According to r2SCAN, UHg2 [No. 191] (remark: other calculations of this phase find no net moment) has a total magnetic moment of 3.37 μB/formula unit.
According to r2SCAN, BaNb4V2O16 [No. 38] has a magnetic moment of 0.00 μB/formula unit.
At the LDA level, Mn2CoIrSi2 [Pmc21] (remark: another spin order may be lower) shows a magnetic moment per formula unit of 5.02 μB.
At the r2SCAN+rVV10 level, Mn2CuAs2O8 [P-1] (remark: other calculations of this phase find no net moment) shows a net magnetic moment of 11.00 μB/formula unit.
At the r2SCAN level, CaHg2O3 [No. 2] shows a magnetic moment of 0.00 μB/formula unit.
At the r2SCAN+rVV10 level, BiAsPoS2 [No. 14] shows a magnetic moment of 0.00 μB per formula unit.
According to HLE17, NdPd2Sn2 [No. 139] (remark: doubtful: the run may have ended in a false, metastable or unconverged electronic or spin state; another spin order may be lower) has a net moment of 4.25 μB/formula unit.
At the PBE level, Sc2FeCo3 [No. 166] shows a net magnetic moment of 4.49 μB per formula unit.
At the PBEsol level, MoGaO4 [I41md] (remark: other calculations of this phase find no net moment) shows a magnetic moment of 0.86 μB per formula unit.
According to r2SCAN, Ba2Cu3O6 [No. 90] (remark: the magnetic order is undecided) has a net magnetic moment of 1.00 μB/formula unit.
According to PBEsol, Rb3RhO4 [I4/mmm] (remark: other calculations of this phase find no net moment) has a net magnetic moment of 2.0 μB/formula unit.
According to MS2, fluorite-type LaH2 has a magnetic moment of 0.00 μB per formula unit.
At the r2SCAN+rVV10 level, Li3GdN2 [No. 206] shows a net magnetic moment of 0.00 μB per formula unit.
At the r2SCAN+rVV10 level, RbNbCl6 [No. 148] shows a magnetic moment of 0.00 μB/formula unit.
At the r2SCAN level, Mo3CH2 [Immm] shows a total magnetic moment per formula unit of 0.00 μB.
According to PBE, ZrCoH3 [No. 63] (remark: other calculations of this phase find no net moment) has a total spin moment per formula unit of 0.60 μB.